r2SCAN+rVV10 gives YMgCo2Ni2 (Imm2) a shear modulus of 51 GPa and a Young's modulus of 135 GPa.

r2SCAN predicts that SrPd5Te2 (Immm) has a shear modulus of 16.9 GPa, a Young's modulus of 47.9 GPa, a Poisson ratio of 0.42, a density of 8.82 g/cm³, a hydrostatic bulk modulus of 94.0 GPa and a universal anisotropy index of 2.6.

r2SCAN+U gives Co2(AsO4)(OH) (Pnnm) a shear modulus of 36.4 GPa, a Young's modulus of 96.4 GPa, a Poisson ratio of 0.32, a density of 4.20 g/cm³, a hydrostatic bulk modulus of 88.0 GPa and a universal anisotropy index of 0.57.

r2SCAN gives Ta2NbFe3 (P4/mmm) a shear modulus of 75.5 GPa, a Young's modulus of 201 GPa, a Poisson ratio of 0.33, a density of 11.9 g/cm³, a hydrostatic bulk modulus of 198 GPa and a universal anisotropy index of 0.04.

r2SCAN+U gives Ba2ScMoO6 (P42/mnm) a shear modulus of 92.9 GPa, a Young's modulus of 233 GPa, a Poisson ratio of 0.25, a density of 6.17 g/cm³, a hydrostatic bulk modulus of 158 GPa and a universal anisotropy index of 0.03.

r2SCAN predicts that LiNbO3-type FeScO3 (R3c) has a shear modulus of 82 GPa and a Young's modulus of 214 GPa.

r2SCAN gives Sr5Mg18Si13 (P-62m) a shear modulus of 42.2 GPa, a Young's modulus of 101 GPa, a Poisson ratio of 0.20, a density of 2.62 g/cm³, a hydrostatic bulk modulus of 55.7 GPa and a universal anisotropy index of 0.08.

r2SCAN predicts that Ba2Ga3Si (Fmmm) has a shear modulus of 39.1 GPa, a Young's modulus of 91.9 GPa, a Poisson ratio of 0.17, a density of 5.09 g/cm³, a hydrostatic bulk modulus of 46.7 GPa and a universal anisotropy index of 0.15.